Computed values

rhombohedral LAO (R-3c, no. 167), H hopping between interstitial positions, q = +1 by HSE06 => ΔE_m for 3D migration 0.23 eV